Computed values

| formula | symmetry | system | theory | calculated band-gap energy [eV] | expt. |
|---|---|---|---|---|---|
| tetragonal AuGaNiPt | P4/nmm, no. 129 | superlattice with 1/1 periodicity | PBEsol | 0.00 | - |
| SrCeCuS4 | P21/m | - | HSE06 | 0.00 | - |
| orthorhombic Ag₃Sn (1 0 0) | Imm2, no. 44 | 9.4 Å thick film | HLE17 | 0.00 | bulk Ag3Sn (Pmmn): band gap = 0 eV (a metal, no gap) |
| orthorhombic CrHfLiS₄ | Imma, no. 74 | - | HSE06 | 2.16 | - |
| orthorhombic AgCaCl₄Na | Imma, no. 74 | - | HSE06 | 4.93 | - |
| RbScGeCl6 | P312 | - | HSE06 | 4.35 | - |
| rhombohedral BaGeNiSr | R3m, no. 160 | - | HSE06 | 0.00 | - |
| orthorhombic O₅PSb | Fddd, no. 70 | - | HSE06 | 4.47 | - |
| tetragonal CuPd₈ (1 1 0) | I4/mmm, no. 139 | 17.3 Å thick film | HISS | 0.00 | - |
| tetragonal Hf₃IrRu₂ (1 1 0) | P4/mmm, no. 123 | 9.2 Å thick film | HSE06 | 0.00 | - |
| orthorhombic MoN₃Sc | Ama2, no. 40 | (100)-plane biaxial strain: +1.5% | HSE06 | 1.70 | - |
| dimorphite (tetraarsenic trisulfide) | Pnma, no. 62 | - | HSE06 | 2.71 | - |